Calculated properties

[r2SCAN+rVV10] lanthanum oxynitrate [Pcca, no. 54]: shear modulus G = 32.9 GPa, Young's modulus E = 84.9 GPa, Poisson's coefficient ν = 0.29, mass per unit volume = 4.72 g cm⁻³, bulk modulus = 62.6 GPa, universal anisotropy factor AU = 1.0
[HSE06] copper tin antimonide (CuSnSb2) [I-42d, no. 122], -0.75% biaxial strain in the (001) plane: N(E) within ~0.2 eV of EF = 0.457 states/eV per atom
[r2SCAN+rVV10] K2Sb2SeS3 [P1, no. 1]: K 3p orbital occupancy per atom = 6.0, K 3p-band center vs. VBM (occupied states) = -13.18 eV, Sb 5s orbital occupancy per atom = 1.8, Sb 5s-band center vs. VBM (occupied states) = -8.35 eV, Sb 5p orbital occupancy per atom = 2.5, Se 4p orbital occupancy per atom = 4.7
[GGA-PBEsol] (11-20)-oriented KAsSeO6 surface [P312, no. 149], 9.7 Å film: surface electron affinity = 5.17 eV
[PET-OMAD-S (machine-learned potential)] Pd5CdSb [P4/mmm]: modulus of rigidity (Hill average) = 46.96 GPa, Hill-averaged Young's modulus = 127.4 GPa, elastic constant C11 = 184.7 GPa, elastic constant C12 = 118.6 GPa, elastic constant C13 = 133.7 GPa, elastic constant C33 = 190.6 GPa
[HSE06] lanthanum manganese bismuth oxide (LaMnBiO) [P4/nmm, no. 129]: formation enthalpy = -1.85 eV atom⁻¹
[r2SCAN with HSE06 band edges] B8 barium oxide, Li at an interstitial site: (+1/0) defect level above the top of the valence band = 3.79 eV, (+1/0) defect level below the bottom of the conduction band = 0.02 eV
[rev-vdW-DF2] francium rubidium sulfide (FrRbS) [Pnma, no. 62]: mass per unit volume = 5.00 g cm⁻³
[r²SCAN] Sr2Zn2Sn intermetallic [C2/m, no. 12]: unscreened Drude plasma energy = 2.42 eV, minimum unscreened ħω_p over polarizations = 1.65 eV, lowest plasmon energy = 10.90 eV, solar-weighted absorptance of an optically thick sample = 48 %, luminous transmittance of a 10 nm thick film = 27 %, bandwidth of hyperbolic dispersion = 0.00 eV
[r²SCAN] Mo2Al intermetallic [P-3m1, no. 164]: Mo-4d N(EF) per eV per Mo atom = 0.58, Al-3p N(EF) per eV per Al atom = 0.15
[r2SCAN+U] Cr2Ba3SbO9 [Ama2, no. 40] (remark: has imaginary modes; may be too low, without LO-TO splitting): phonon cut-off frequency ν_max = 762 cm^-1
[RPA+ on HSE06's orbitals] hexagonal lanthanum oxide, S–vacancy pair moving on the O sublattice, net charge 0 (remark: At the highest saddle the closed shell isn't the lowest electronic state; In r2SCAN a state with 2 unpaired electrons is lower at the lowest form or the saddle, and no path was calculated in it; this method missed its lab check): hopping barrier within the (0 0 1) plane = 3.33 eV
[HSE06] C3H6BiN9O [P21/c, no. 14]: theoretical band gap = 3.63 eV
[r2SCAN+rVV10 with HSE06 band edges] tetragonal AlGaAs2 (100) [zincblende (110)]/cubic MgTe2 (110) heterojunction: valence band offset (film relative to the substrate) = 0.115 eV, conduction band offset (film relative to the substrate) = 0.123 eV
[BLYP] Mg3Au2Zn intermetallic [P4/mmm, no. 123]: V/N = 18.9 Å³/atom
[r2SCAN+rVV10] orthorhombic TlF (001) on top of rhombohedral MgAl2Se4 (0001): work of separation per unit area = 0.228 J/m2, minimum atom–atom distance between film and substrate = 3.57 Å, dipole potential step across the interface = 0.0563 eV